## Sc5Tl2Bi2 (space group Cmce)
G0W0@r2SCAN results
G0W0 quasiparticle lifetime of electrons 2 eV above the Fermi level: 3.4 fs
G0W0 electron inelastic mean free path at 2 eV: 0.39 nm
G0W0 electron inelastic mean free path at 5 eV: 0.3 nm
quasihole lifetime at 2 eV from one-shot GW: 5.6 fs
inelastic scattering length of holes at 2 eV in the G0W0 approximation: 1.3 nm

## YNi3 on 6H-SiC(0001)
r2SCAN with HSE06 band edges results
remark: this method failed its lab check
Schottky barrier to the conduction band: 1.36 eV
Schottky barrier to the valence band: 1.55 eV

## TaS2(0001) deposited on CdCl2(0001)
r2SCAN+rVV10 results
remark: this method failed a lab check: work of separation
separation work: 0.22 J/m^2

## NbMoAs2 (space group P3m1)
DFT-PBEsol results
average DOS within approximately ±0.2 eV of the Fermi level: 0.520 states/eV per atom
polycrystalline shear modulus in the Voigt-Reuss-Hill approximation: 109.9 GPa
VRH Young's modulus: 275.4 GPa
elastic stiffness c11: 257.6 GPa
elastic stiffness c12: 108.9 GPa
elastic stiffness c13: 155.4 GPa

## VLaN3 (space group No. 1)
DFT-r2SCAN results
C24: 6.0 GPa
C25: 10.3 GPa
C26: -1.3 GPa
C34: 1.4 GPa
C35: 6.8 GPa
C36: 1.9 GPa

## Ag2HgSnSe4 (space group Pmn21), holes
r2SCAN + SOC results
remark: The undoped crystal's own electrons and holes change the coefficient by 10 μV/K or more up to 10¹⁹ per cm³ at 300 K, up to 10²⁰ at 600 K and up to 10²⁰ at 900 K, and the second set's often at heavier doping and lower temperature too. Those values, of which some even have their sign reversed, hang on the gap, and on giving electrons and holes the same relaxation time. r2SCAN usually makes a gap too narrow. HSE06 gives these bands a gap of 0.41 eV
thermoelectric power at 900 K and a carrier density of 1e+18 cm⁻³: -56 uV/K
thermoelectric power at 900 K and a carrier density of 1e+19 cm⁻³: -26 uV/K
thermoelectric power at 900 K and a carrier density of 1e+20 cm⁻³: 163 uV/K
thermoelectric power at 900 K and a carrier density of 1e+21 cm⁻³: 127 uV/K

## TaCu2Zn (space group P4mm)
DFT-r2SCAN results
NN Cu–Cu separation: 2.48 angstrom
closest Cu–Zn contact distance: 2.52 angstrom
closest Ta–Cu contact distance: 2.71 angstrom

## HoLiO2 (space group No. 14), 300 K
DFT-r2SCAN results
50% quantile of the κL-weighted phonon frequency distribution: 56 1/cm
90% quantile of the κL-weighted phonon frequency distribution: 166 1/cm

## C13H8ClF2NO (space group P-1)
r2SCAN+rVV10 results
formation enthalpy: -0.3 eV per atom

## Co4Fe3Lu2B3 (space group No. 191)
DFT-r2SCAN results
remark: the magnetic order is undecided
maximum local magnetic moment: 2.40 μ_B
magnetisation μ0M: 0.72 T
abs(P(EF)): 6 %
magnetic energy difference ΔE = E_other − EFM (lowest-energy other order): 2 meV per magnetic atom

## Y4AgO7 (space group C2/m)
DFT-r2SCAN results
calculated density: 5.88 g/cm3

## Sn2MnSc2 (space group No. 12)
DFT-r2SCAN results
formation enthalpy: -0.5 eV per atom

## Al2AgCo2 (space group No. 8)
optB86b-vdW results
magnetic moment: 0.3 μ_B/atom

## GeO (space group No. 44)
r2SCAN+rVV10 results
intralayer electron effective mass: 0.62 m_e
electron density-of-states effective mass: 1.8 m_e
conduction-band effective DOS at 300 K: 5.9e+19 cm⁻³
energy difference between the first and second conduction bands: 0.47 eV
effective mass (holes): 1.3 m_e
in-plane mh*: 2.8 m_e

## Zn8TeSe7 (space group No. 216), Zn vacancy defect (v_Zn), on the 16e position, fractional coordinates 0.62, 0.62, 0.62
r2SCAN with HSE06 band edges results
remark: further charges may be stable
trap level Et − Ev (1-/2-): 0.66 eV
trap depth Ec − Et (1-/2-): 1.47 eV

## InMgCuTe3 (space group No. 8), Sn-for-In substitution (Sn_In), in the growth environment that most promotes this defect
r2SCAN+rVV10 with HSE06 band edges results
defect formation energy at the valence band maximum (q = +1): -0.04 eV
defect formation energy at the valence band maximum (q = 0): 0.79 eV
defect formation energy at the valence band maximum (q = -1): 1.88 eV